Computed values

formula; symmetry; system; method; remark; result
monoclinic Bi2NpRb2S6; C2/m, #12; -; r²SCAN+rVV10; -; "nearest neighbours (Np–S) 2.70 Å; nearest neighbours (Bi–S) 2.81 Å; nearest neighbours (Rb–S) 3.32 Å"
Co2Hf3Si4; C2/m; neutral Co-on-Si antisite (3-fold site), 27-atom cell; r2SCAN; -; density of states within about 0.4 eV of the Fermi level 0.534 states/eV per atom
monoclinic As2HgSn; Cm, #8; -; r2SCAN; doubtful; density of states within about 0.4 eV of the Fermi level 0.180 states/eV per atom
Ag2BeSnTe4; I-4; -; r²SCAN+rVV10; -; volume 29.8 Å³ per atom